Within r²SCAN, TiMn2P12 (C2/c) is found to have a conventional cell volume of 894.6 Å³ and a number of formula units Z of 4.

TaP (I41md) was studied in r²SCAN, where its volume of the conventional unit cell (Z = 4) equals 126.1 Å³.

V3O5F (Pmn21) was studied in PBE, where its cell volume V (18 atoms) equals 185.6 Å³ and its volume per atom equals 10.31 Å³.

NbMnB4 (Pmmm) was studied in PET-OMat-S (machine-learned potential), where its cell volume (6 atoms) equals 52.03 Å³ and its volume per atom equals 8.671 Å³.

Hf₂FeNi₉ (P4/mmm) was studied in r²SCAN, where its unit cell volume (12 atoms) equals 144.4 Å³.

BiSbSeTe₂ (R3m) was studied in PBE+D3(BJ), where its volume of the unit cell (hexagonal axes) equals 459.3 Å³ and its number of formula units Z equals 3.

Within r²SCAN, K₅IO₆ (C2/m) is found to have a cell volume (24 atoms) of 413.0 Å³.

AuAg₂S₂ (C2/m) was studied in PBEsol, where its cell volume V equals 411.6 Å³ and its number of formula units Z equals 4.

Within r2SCAN+rVV10, ordered Ga₀.₅Al₀.₅N (Pmn2₁) is found to have a unit cell volume (8 atoms) of 86.64 Å³.

Within PBEsol, RhPt₂Cu₄Ni (I4/mmm) is found to have a volume of the unit cell of 200.3 Å³, a number of atoms in the cell of 16 and a volume per atom of 12.52 Å³.

V2O5 (I4/mmm) was studied in RPBE, where its volume of the conventional unit cell equals 221.5 Å³ and its number of atoms in the cell equals 14.

In3Al3NP5 (P3m1) was studied in r²SCAN, where its unit cell volume equals 255.8 Å³ and its number of atoms in the cell equals 12.

Sr₂CuAsTe (P6₃/mmc) was studied in r²SCAN, where its unit cell volume (Z = 2) equals 278.0 Å³.

Ca3Mn2CoRu3As6 (F222) was studied in PBEsol, where its unit cell volume equals 1025 Å³, its number of formula units Z equals 4 and its volume per atom equals 17.08 Å³.

Within PET-OMAD-S (machine-learned potential), TiPdSi₂ (Pmc2₁) is found to have a conventional cell volume of 115.7 Å³, a number of formula units Z of 2 and a volume per atom of 14.46 Å³.

Within r2SCAN+rVV10, Sc₃BeB₅ (P6̄2m) is found to have a volume of the conventional unit cell of 95.13 Å³ and a number of atoms in the cell of 9.

Within PET-MAD-S 1.6+D3(BJ) (machine-learned potential), Li₈SF₆ (R3̄) is found to have a unit cell volume (hexagonal axes, Z = 3) of 458.6 Å³.

Within r²SCAN, Ga2Al5Sb7 (R3m) is found to have a cell volume V (hexagonal axes, 42 atoms) of 1230 Å³.

Within HSEsol, ScAs (P63/mmc) is found to have a conventional cell volume (Z = 2) of 98.04 Å³.

Within TM, BeTe (P42/mnm) is found to have a unit cell volume of 184.6 Å³ and a number of formula units Z of 4.

CaCl2-type platinum dioxide was studied in r²SCAN, where its volume of the unit cell equals 64.32 Å³, its number of atoms in the cell equals 6 and its volume per atom equals 10.72 Å³.

Within r²SCAN, Y₃RuIr₂ (P3̄m1) is found to have a unit cell volume (Z = 1) of 118.6 Å³.

Pb₃Sn₂S₂Te₃ (Cm) was studied in PET-OMAD-S (machine-learned potential), where its unit cell volume (Z = 2) equals 585.7 Å³ and its volume per atom equals 29.28 Å³.

CsSrI₃ (cesium strontium iodide) (Cmcm) was studied in vdW-DF3-opt2, where its cell volume (Z = 4) equals 916.2 Å³.

Within r2SCAN+rVV10, RbGeCl₃ (rubidium germanium chloride) (R3c) is found to have a conventional cell volume (hexagonal axes) of 887.1 Å³ and a number of formula units Z of 6.

Within r²SCAN, SrZn₁₁ (I4₁/amd) is found to have a volume of the conventional unit cell (Z = 4) of 765.6 Å³.

Within r2SCAN+D4, TaIO2F4 (C2) is found to have a unit cell volume (16 atoms) of 257.8 Å³.

Y₂Pd₂Ge (C2/c) was studied in r²SCAN, where its volume of the unit cell equals 405.4 Å³ and its number of formula units Z equals 4.

Within PBEsol, SrTiPt2Ga2 (Imm2) is found to have a unit cell volume (12 atoms) of 230.0 Å³ and a volume per atom of 19.17 Å³.

Within SevenNet-l3i5 (machine-learned potential), Pb₅SnS₅Te (P3m1) is found to have a unit cell volume (Z = 1) of 348.7 Å³.

Within r2SCAN+D4, Bi₂ZnB₂O₇ (bismuth zinc oxyborate) (Pba2) is found to have a conventional cell volume of 579.4 Å³, a number of formula units Z of 4 and a volume per atom of 12.07 Å³.

Within EAM (force field), Ti (titanium) (P6/mmm) is found to have a cell volume V of 54.32 Å³, a number of atoms in the cell of 3 and a volume per atom of 18.11 Å³.